{"formula": "Au3Sb2(010) surface", "sg": "Ibam, no. 72", "case": "22.7 Å thick layer", "xc": "HSE06", "D(E) averaged from about 0.2 eV below to about 0.2 eV above E_F [states/eV per atom]": 0.360}
{"formula": "IrAg2CuAl4", "sg": "P3m1", "case": "+1% biaxial strain in the (0001) plane", "xc": "r2SCAN", "D(E) averaged from about 0.2 eV below to about 0.2 eV above E_F [states/eV per atom]": 0.223, "total energy per atom referenced to zero strain [meV per atom]": 2.174, "avg. in-plane stress (+ = tension) [GPa]": 2.430}
{"formula": "NiFeHfSi2", "sg": "Cccm, no. 66", "xc": "SCAN", "D(E) averaged from about 0.2 eV below to about 0.2 eV above E_F [states/eV per atom]": 0.462}
{"formula": "AlSc4Mg3(110) surface", "sg": "P4/mmm, no. 123", "case": "9.9 Å thick layer", "xc": "LDA", "D(E) averaged from about 0.2 eV below to about 0.2 eV above E_F [states/eV per atom]": 1.369}
{"formula": "Y4Ir3Pd", "sg": "P4/mmm", "xc": "PBEsol", "D(E) averaged from about 0.2 eV below to about 0.2 eV above E_F [states/eV per atom]": 0.512}
{"formula": "PtWNb6", "sg": "I4/mmm, no. 139", "xc": "HSE06", "D(E) averaged from about 0.2 eV below to about 0.2 eV above E_F [states/eV per atom]": 0.568, "Hill shear modulus [GPa]": 79.64, "polycrystalline Young's modulus (Hill) [GPa]": 212.9, "single-crystal elastic constant C11 [GPa]": 324.5, "single-crystal elastic constant C12 [GPa]": 179.9, "single-crystal elastic constant C13 [GPa]": 157.6}
{"formula": "Sn2NbSe2S4", "sg": "C2/m, no. 12", "case": "+1.5% biaxial (001) strain at constant perpendicular cell length", "xc": "rVV10", "D(E) averaged from about 0.2 eV below to about 0.2 eV above E_F [states/eV per atom]": 0.343, "total energy per atom referenced to zero strain [meV per atom]": 3.185, "avg. in-plane stress (+ = tension) [GPa]": 1.353}
{"formula": "VTiN", "sg": "P4/nmm, no. 129", "xc": "r2SCAN", "D(E) averaged from about 0.2 eV below to about 0.2 eV above E_F [states/eV per atom]": 0.449}
{"formula": "PbInSb", "sg": "R3m, no. 160", "xc": "SOGGA", "D(E) averaged from about 0.2 eV below to about 0.2 eV above E_F [states/eV per atom]": 0.419}
{"formula": "PtZn3", "sg": "I4/mmm", "case": "(100) surface, 9.3 Å film", "xc": "HSE06", "D(E) averaged from about 0.2 eV below to about 0.2 eV above E_F [states/eV per atom]": 0.238}
{"formula": "WSi", "sg": "P213, no. 198", "xc": "revTPSS", "D(E) averaged from about 0.2 eV below to about 0.2 eV above E_F [states/eV per atom]": 0.573}
{"formula": "NbNi3", "sg": "Pmmn", "xc": "PBEsol", "D(E) averaged from about 0.2 eV below to about 0.2 eV above E_F [states/eV per atom]": 0.649, "Hill shear modulus [GPa]": 87.63, "polycrystalline Young's modulus (Hill) [GPa]": 233.9, "Poisson's ratio (Hill)": 0.334, "longitudinal sound speed in the polycrystalline material [km/s]": 6.126, "polycrystalline transverse sound velocity [km/s]": 3.056}